Within PET-MAD-S 1.6 (machine-learned potential), Mg4LaAl3 [P4/mmm, no. 123] is found to have a min. optical phonon freq. at Γ (imag. as negative) of 87.46 cm⁻¹. InGa4As5 [R3m, no. 160] was studied in GGA-PBEsol, where its min. optical phonon freq. at Γ (imag. as negative) equals 36.74 cm⁻¹. Sc4In2GaN7 [R3m, no. 160] was studied in r²SCAN, where its min. optical phonon freq. at Γ (imag. as negative) equals 67.18 cm⁻¹, its average κL at 300 K equals 6.255 W m⁻¹ K⁻¹, its κL perpendicular to c at 300 K equals 7.174 W m⁻¹ K⁻¹ and its direction-averaged lattice contribution to the thermal conductivity at 300 K with every element isotopically pure equals 6.263 W m⁻¹ K⁻¹. Within GGA-PBEsol, FeAuF6 [R-3, no. 148] (+0.8% equibiaxial strain in (10-10)) is found to have a min. optical phonon freq. at Γ (imag. as negative) of 66.65 cm⁻¹. Within MACE-MPA-0 (machine-learned potential), Hf3NbCN3 [P4/mmm, no. 123] is found to have a min. optical phonon freq. at Γ (imag. as negative) of 83.52 cm⁻¹. scheelite-type GdVO4 was studied in GGA-PBEsol, where its min. optical phonon freq. at Γ (imag. as negative) equals 111.1 cm⁻¹. SrCdSSe [R3m] was studied in GGA-PBEsol, where its min. optical phonon freq. at Γ (imag. as negative) equals 76.53 cm⁻¹, its direction-averaged optical dielectric constant equals 7.005, its mean long-wavelength refractive index equals 2.647 and its extraordinary minus ordinary refractive index equals -0.087. Within r²SCAN, InVO4 [Pnc2] is found to have a min. optical phonon freq. at Γ (imag. as negative) of 122.1 cm⁻¹, an average κL at 300 K of 5.434 W m⁻¹ K⁻¹ and a direction-averaged lattice contribution to the thermal conductivity at 300 K with every element isotopically pure of 5.437 W m⁻¹ K⁻¹. In4BPSb4 [R3m, no. 160] was studied in GGA-PBEsol, where its min. optical phonon freq. at Γ (imag. as negative) equals 24.78 cm⁻¹. Within r²SCAN, MgCd3Zn3S7 [R3m] is found to have a min. optical phonon freq. at Γ (imag. as negative) of 26.84 cm⁻¹, an average κL at 300 K of 7.821 W m⁻¹ K⁻¹, a κL perpendicular to c at 300 K of 8.757 W m⁻¹ K⁻¹, a c-axis lattice thermal conductivity at 300 K of 5.950 W m⁻¹ K⁻¹ and a direction-averaged lattice contribution to the thermal conductivity at 300 K with every element isotopically pure of 8.133 W m⁻¹ K⁻¹. W2Re [Cmmm, no. 65] was studied in MACE-MPA-0 (machine-learned potential), where its min. optical phonon freq. at Γ (imag. as negative) equals 91.61 cm⁻¹. ZrCo3B [Pm-3m] was studied in DFT-LDA, where its min. optical phonon freq. at Γ (imag. as negative) equals 125.2 cm⁻¹.